DFT results

Formula & Space group & System & Functional & Remark & Result & observed \\
\hline
B1 ZnO & - & -1.5% uniaxial strain along [111], other dimensions held & hybrid DFT (HSE06) & doubtful & directionally averaged hole effective mass (harmonic mean) 0.736 m₀ & unstrained ZnO (P63mc): hole mass = 0.59 m_e (overall value) \\
AgInZrSe3 & P21/m & - & DFT (r2SCAN) & - & directionally averaged hole effective mass (harmonic mean) 0.403 m₀; maximum phonon frequency at Γ (simulation cell) 227.2 1/cm & - \\
rhombohedral HgZn$_4$STe$_4$ & R3m & - & DFT (r2SCAN) & doubtful: the gap is so narrow that the bands may be inverted & directionally averaged hole effective mass (harmonic mean) 0.169 m₀ & - \\
monoclinic SiH$_2$Br$_2$ & C2/c & - & DFT-LDA & - & directionally averaged hole effective mass (harmonic mean) 1.647 m₀ & - \\
Hf2GeS4Se2 & Cm & - & r2SCAN+rVV10 & - & directionally averaged hole effective mass (harmonic mean) 0.362 m₀ & - \\
rhombohedral KBa$_2$O$_6$I & R$\bar{3}$ & - & HLE16 & doubtful: the cell's symmetry or starting geometry may have kept it from a lower structure & directionally averaged hole effective mass (harmonic mean) 3.476 m₀ & - \\
trigonal CsCrSO$_6$ & P312 & - & DFT (PBEsol) & doubtful: the gap is so narrow that the bands may be inverted & directionally averaged hole effective mass (harmonic mean) 1.605 m₀ & - \\
cubic double perovskite Sr$_2$AlNbO$_6$ & - & +1.5% biaxial strain in the (111) plane & DFT (PBEsol) & doubtful: the result may have an error that comes from the set-up or the analysis & directionally averaged hole effective mass (harmonic mean) 1.218 m₀ & - \\
orthorhombic CsLaCdS$_3$ & Cmcm & - & DFT (PBEsol) & doubtful: two programs disagree under PBEsol & directionally averaged hole effective mass (harmonic mean) 0.841 m₀ & - \\
monoclinic Be$_2$ZnCdSe$_4$ & Pm & - & DFT (PBEsol) & doubtful & directionally averaged hole effective mass (harmonic mean) 0.666 m₀ & - \\
AuCa2N & #166 & - & DFT-LDA & doubtful & directionally averaged hole effective mass (harmonic mean) 2.076 m₀ & - \\
monoclinic K$_3$ScF$_6$ & C2/m & - & DFT (r2SCAN) & doubtful & directionally averaged hole effective mass (harmonic mean) 7.016 m₀ & - \\
Ag2MgSiTe4 & #82 & - & DFT (PBEsol) & - & directionally averaged hole effective mass (harmonic mean) 0.247 m₀ & - \\
rhombohedral Mg$_4$S$_3$O$_5$ & R3 & - & DFT (PBEsol) & doubtful & directionally averaged hole effective mass (harmonic mean) 2.099 m₀ & - \\
orthorhombic FrRb$_3$I$_4$ & Cmmm & - & TASK & doubtful & directionally averaged hole effective mass (harmonic mean) 1.654 m₀ & - \\
NaAuH2S2 & Pm & - & SCAN & doubtful & directionally averaged hole effective mass (harmonic mean) 1.091 m₀ & - \\